Simulation summary

SrCu₄Ge₃ (P4/mmm), on the lattice of SrAg4Ge3; rev-vdW-DF2; density of electronic states g(E) within roughly 0.2 eV on either side of the Fermi level: 0.467 states/eV per atom
BaMg2Hf2O7 (I4/mmm), holes; r2SCAN+SOC; Seebeck coefficient at 600 K and a carrier concentration of 1e+18 cm⁻³: 724 μV/K; Seebeck coefficient at 600 K and a carrier concentration of 1e+19 cm⁻³: 525 μV/K; Seebeck coefficient at 600 K and a carrier concentration of 1e+20 cm⁻³: 328 μV/K; Seebeck coefficient at 600 K and a carrier concentration of 1e+21 cm⁻³: 135 μV/K
α-strontium metasilicate (C2/c), Ca replacing Sr (CaSr) (site 2 of 2), 1 in 6; HSE06; calculated largest spacing between adjacent energy levels near the Fermi level: 6.418 eV; calculated E_LUMO − E_HOMO: 6.418 eV
Mn₅Cr₃O₁₆ (Cm); r2SCAN+U; density of states effective mass for electrons: 1.9 mₑ; 300 K effective density of conduction-band states N_C: 6.7e+19 cm^-3; ΔE to next CB (same spin): 0.18 eV; separation between the spin-up and spin-down conduction band minima: 1.48 eV; effective hole mass: 3.1 mₑ; m*_DOS,h: 2.2 mₑ
La2Pd2In (P4/mbm), neutral La vacancy, 30-atom cell; vdW-DF; density of electronic states g(E) within roughly 0.4 eV on either side of the Fermi level: 0.674 states/eV per atom
SrRhPtSn₂ (P4/nmm); r2SCAN; density of states at the Fermi level with spin-orbit coupling: 0.41 per eV per atom
WRu₃Ge₄ (R3); HSE06; V/N: 14.4 A^3/atom
MnZnGa (P63/mmc); r2SCAN; magnetic moment: 0.00 μB per atom
In₂SnTe₃ (P3m1); r2SCAN+rVV10; calculated band gap: 0.00 eV
indium phosphide, Mn at an interstitial site (Mnᵢ); r2SCAN+rVV10 with HSE06 band edges (remark: further charges may be stable); number of unpaired electrons in the +2 charge state: 5; number of unpaired electrons in the +1 charge state: 4
La2MgZnS5 (Cmc21); r2SCAN+SOC; intrinsic S_aa(900 K): -446 μV/K; Seebeck coefficient S_b of the undoped material at 900 K: 60 μV/K
Li₂HfTiIr₂Sn₂ (P4̄m2); r2SCAN; hull distance: 4 meV atom⁻¹; cohesive energy: 5.15 eV per atom; ρ: 11.16 g/cm3; formation energy E_f calculated with spin–orbit coupling (SOC): -0.776 eV per atom